Crystal & Symmetry & Method & Result \\
\hline
NaCuBr$_{2}$ & P4/mmm, No. 123 & PET-MAD-S 1.6 (machine-learned potential) & volume of the conventional unit cell 88.40 Å³; number of atoms in the cell 4; volume per atom 22.10 Å³ \\
CaTiPb$_{2}$O$_{6}$ & F$\bar{4}$3m, No. 216 & DFT-r2SCAN & volume of the conventional unit cell 533.9 Å³; number of formula units Z 4 \\
copper(I) phosphide & Pm$\bar{3}$m, No. 221 & r²SCAN+D3(BJ) & volume of the conventional unit cell (4 atoms) 80.37 Å³; volume per atom 20.09 Å³ \\
NaIn$_{2}$I$_{3}$ & Immm, No. 71 & DFT-PBEsol & volume of the conventional unit cell 448.4 Å³; number of formula units Z 2 \\
Ge3B4O12 & R3 & DFT-PBE & volume of the conventional unit cell (hexagonal axes) 1692 Å³; number of atoms in the cell 57 \\
Ni$_{3}$PdIn$_{4}$ & Im$\bar{3}$m, No. 229 & r²SCAN+rVV10 & volume of the conventional unit cell (16 atoms) 249.1 Å³; volume per atom 15.57 Å³ \\
CaMg$_{15}$ & P$\bar{6}$m2, No. 187 & DFT-r2SCAN & volume of the conventional unit cell 379.7 Å³; number of formula units Z 1 \\
Sn$_{2}$GeSiO$_{8}$ & Cmm2, No. 35 & PET-OMAD-S (machine-learned potential) & volume of the conventional unit cell 247.5 Å³; number of formula units Z 2 \\